| crystal | space group | theory | result |
|---|---|---|---|
| Cu₂CoTi₃S₈ | R3̄m | r²SCAN | energy above the convex hull 25 meV atom⁻¹; energy of cohesion 4.71 eV per atom; density of states at the Fermi energy 0.36 per eV per atom; Sommerfeld constant without mass enhancement 11.9 mJ/(mol K²); density 4.03 g/cm^3 |
| TaNi₁₅Cu₄ | P4/mmm | r²SCAN | energy above the convex hull 44 meV atom⁻¹; energy of cohesion 4.69 eV per atom; density of states at the Fermi energy 0.73 per eV per atom; Sommerfeld constant without mass enhancement 34.4 mJ/(mol K²); density 9.96 g/cm^3; formation energy with SOC -0.026 eV per atom |
| SrAlH₅ | Pbcm | r²SCAN | entropy of lattice vibrations at 50 K 7.7 J/(mol K); entropy of lattice vibrations at 100 K 24.5 J/(mol K); entropy of lattice vibrations at 200 K 54.6 J/(mol K); entropy of lattice vibrations at 298 K 80.5 J/(mol K); entropy of lattice vibrations at 600 K 151.2 J/(mol K); entropy of lattice vibrations at 1000 K 223.3 J/(mol K) |
| TiVP | Pnma | r2SCAN+rVV10, harmonic | r2SCAN ratio of the top to the bottom of the first phonon gap (1 if gapless) 1; phonon zero-point energy computed with the r2SCAN functional 55.0 meV atom⁻¹; r²SCAN-calculated S_vib at 298 K 58.5 J/(mol K) |